DFT results

r2SCAN meta-GGA gives wurtzite LaN in P63mc a unit cell volume (Z = 2) of 87.68 Å³.
r2SCAN meta-GGA gives Ni5Os2 in C2/c, No. 15 a unit cell volume of 321.7 Å³, a number of formula units Z of 4 and a volume per atom of 11.49 Å³.
r2SCAN meta-GGA predicts that Ga3AlP2N2 in Cmm2 has a unit cell volume of 244.8 Å³ and a number of formula units Z of 2.
r2SCAN meta-GGA gives Zr2NbSi2 in Cmmm a unit cell volume of 352.2 Å³, a number of atoms in the cell of 20 and a volume per atom of 17.61 Å³.